## C9H12Cl2CuN4 (#2)
HSE06 results
theoretical band gap: 3.17 eV

## Bi4 Si1 Te7 (#164), start: r²SCAN
GW (G0W0@r²SCAN) results
theoretical band gap: 1.01 eV

## Cu2MnCl4 (I-4)
evGW0@r²SCAN results
theoretical band gap: 3.27 eV

## Am1 Ge2 O7 V1 (#5)
HSE06 results
theoretical band gap: 2.83 eV

## Ca2AcCuS4 (Cmcm)
HSE06 results
theoretical band gap: 2.16 eV

## ZrTi5Ga2N2 (Amm2)
WC results
theoretical band gap: 0.00 eV

## F8 H2 K2 V1 (#14)
HSE06 results
theoretical band gap: 3.45 eV

## Al1 Cu2 Ga1 Se4 (#82)
HSE06 results
theoretical band gap: 1.83 eV
measured: CuAl0.5Ga0.5Se2 (alloy): band gap 2.21 eV (single crystal, 10 K, from A exciton series, wavelength-modulated reflectivity)